DFT results

Q: What does r²SCAN give for BaPt2GaGe in P4/nmm?
A: The volume of the conventional unit cell (10 atoms) is 210.4 Å³.

Task: estimate the PET-MAD-S 1.6 (machine-learned potential) result for Au4 Ca1 Sb2 in R-3m, rhombohedral.
Answer: volume of the conventional unit cell (hexagonal axes) 475.8 Å³ and number of formula units Z 3

Task: estimate the rVV10 result for C3H3BrN2O3 in P2_1/m, monoclinic.
Answer: volume of the conventional unit cell 280.8 Å³ and number of atoms in the cell 24

Task: estimate the r²SCAN result for Ca1 Sn6 Ta6 in P6/mmm, hexagonal.
Answer: volume of the conventional unit cell 277.9 Å³ and number of formula units Z 1

Task: estimate the PBE+U result for Al7 Au3 Eu1 in R-3c, rhombohedral.
Answer: volume of the conventional unit cell (hexagonal axes, Z = 6) 1236 Å³

Q: What does r²SCAN give for Rh2 Sc1 Zr2 in Cmcm, orthorhombic?
A: The volume of the conventional unit cell is 366.2 Å³ and the number of formula units Z is 4.

Task: estimate the HSE result for InPbSb in P3m1.
Answer: volume of the conventional unit cell 93.57 Å³, number of atoms in the cell 3 and volume per atom 31.19 Å³

Q: What does r²SCAN give for Zr6RuAl2 in P-62m?
A: The volume of the conventional unit cell (9 atoms) is 185.7 Å³.

Q: What does r2SCAN+SOC give for Ga2 Se2 Te1 in I4_1md, tetragonal?
A: The volume of the conventional unit cell (Z = 4) is 583.9 Å³ and the volume per atom is 29.20 Å³.

Q: What does RPBE give for Co1 Mn1 Te2 in P-3m1, trigonal?
A: The volume of the conventional unit cell (4 atoms) is 88.76 Å³.

Task: estimate the r²SCAN result for Ce1 F1 S1 in P4/nmm, tetragonal.
Answer: volume of the conventional unit cell (Z = 2) 109.9 Å³ and volume per atom 18.31 Å³

Task: estimate the r2SCAN+rVV10 result for C5H5BF4KNO in Pbcm, orthorhombic.
Answer: volume of the conventional unit cell 797.8 Å³ and number of atoms in the cell 72

Task: estimate the GGA-PBEsol result for As4 B1 In5 P1 Sb1 in Pm, monoclinic.
Answer: volume of the conventional unit cell 316.5 Å³ and number of formula units Z 1

Task: estimate the PET-OMAD-S+D3(BJ) (machine-learned potential) result for Mg2Al2Se3Te2 in P-3m1.
Answer: volume of the conventional unit cell 220.0 Å³ and number of formula units Z 1

Task: estimate the r²SCAN result for Mo1 O12 W3 in Pmm2, orthorhombic.
Answer: volume of the conventional unit cell 224.5 Å³ and number of formula units Z 1

Task: estimate the r²SCAN result for L12 TaIr3 in Pm-3m, cubic.
Answer: volume of the conventional unit cell (4 atoms) 59.24 Å³

Task: estimate the vdW-DF-C09 result for KNa2AuO2 in Imm2.
Answer: volume of the conventional unit cell (Z = 2) 234.5 Å³

Task: estimate the HSE result for Mg3Hg3Zn2O8 in P4mm.
Answer: volume of the conventional unit cell 188.5 Å³ and number of formula units Z 1

Task: estimate the GGA-PBEsol result for As1 Li1 Sn1 Te1 in Pca2_1, orthorhombic.
Answer: volume of the conventional unit cell 461.6 Å³, number of formula units Z 4 and volume per atom 28.85 Å³

Task: estimate the r2SCAN+D3(BJ)-ATM result for Br2 Cl4 Hf1 Rb2 in I4/m, tetragonal.
Answer: volume of the conventional unit cell (18 atoms) 547.7 Å³ and volume per atom 30.43 Å³

Q: What does DFT-LDA give for O3-NaRhO2?
A: The volume of the conventional unit cell (hexagonal axes) is 124.0 Å³ and the number of formula units Z is 3.

Q: What does r²SCAN give for Ga2 P1 Sb1 in Pmc2_1, orthorhombic?
A: The volume of the conventional unit cell (8 atoms) is 193.7 Å³ and the volume per atom is 24.22 Å³.

Task: estimate the SevenNet-0 (machine-learned potential) result for Sr3PdCu in P21/m.
Answer: volume of the conventional unit cell (10 atoms) 341.8 Å³ and volume per atom 34.18 Å³

Q: What does HSE give for Ca1 Cu1 P1 in P6_3/mmc, hexagonal?
A: The volume of the conventional unit cell (6 atoms) is 111.5 Å³.

Q: What does PET-MAD-S 1.6 (machine-learned potential) give for C2 Si1 Ti1 in P3m1, trigonal?
A: The volume of the conventional unit cell is 46.86 Å³ and the number of formula units Z is 1.

Q: What does r²SCAN give for As1 Ga6 P4 Sb1 in P1, triclinic?
A: The volume of the conventional unit cell is 264.8 Å³, the number of atoms in the cell is 12 and the volume per atom is 22.07 Å³.

Task: estimate the HSE result for Hf1 I2 Se1 in R3m, rhombohedral.
Answer: volume of the conventional unit cell (hexagonal axes, 12 atoms) 450.3 Å³

Task: estimate the rVV10 result for I6 Mg2 V1 in P-31m, trigonal.
Answer: volume of the conventional unit cell 304.2 Å³ and number of atoms in the cell 9

Task: estimate the r2SCAN+D3(BJ) result for CaLa2Zn3 in P4/mmm.
Answer: volume of the conventional unit cell (6 atoms) 151.4 Å³

Task: estimate the r2SCAN+U result for Al3 B1 O6 in P-1, triclinic.
Answer: volume of the conventional unit cell (20 atoms) 172.0 Å³

Q: What does SevenNet-l3i5+D3(BJ) (machine-learned potential) give for C6 Si5 Sn1 in P3m1, trigonal?
A: The volume of the conventional unit cell (12 atoms) is 134.2 Å³.

Q: What does SevenNet-0 (machine-learned potential) give for Ca1 Cu3 Si2 in P6/mmm, hexagonal?
A: The volume of the conventional unit cell (Z = 1) is 92.84 Å³.